First-principles data

Crystal  Space group  Functional  Result
Ba4Au2CuAgAs4  Imm2  DFT-LDA  unit cell volume (Z = 2) 608.2 Å³
Cs3RbSe12  P1  r2SCAN meta-GGA  conventional cell volume 571.9 Å³; number of formula units Z 1
Sc2TaC2N  P-3m1  r2SCAN meta-GGA  cell volume V 69.60 Å³; number of formula units Z 1
NaMnFeO3  P3m1  r2SCAN+U  unit cell volume 65.34 Å³; number of formula units Z 1; volume per atom 10.89 Å³
PdCoSi4  R-3m  DFT (PBEsol)  unit cell volume (hexagonal axes) 504.8 Å³; number of formula units Z 6
LiNbO3-type ZnTiO3  R3c  DFT-LDA  volume of the unit cell (hexagonal axes) 298.1 Å³; number of atoms in the cell 30; volume per atom 9.936 Å³
CsGdSe2  R-3m  HISS  cell volume (hexagonal axes) 397.5 Å³; number of atoms in the cell 12; volume per atom 33.13 Å³
Y2O3  Pn-3m  r2SCAN meta-GGA  unit cell volume 150.5 Å³; number of formula units Z 2
ordered PbSn0.5Si0.5Sb2  I-4  DFT (PBEsol)  unit cell volume 438.0 Å³; number of atoms in the cell 16
Ca3C3Se  Cmmm  r2SCAN meta-GGA  cell volume V 294.6 Å³; number of formula units Z 2
Sc5Bi4Te  I4/m  DFT (PBEsol)  volume of the conventional unit cell 516.8 Å³; number of formula units Z 2
Cu3In2Ge  P6/mmm  OFR2  conventional cell volume 103.7 Å³; number of formula units Z 1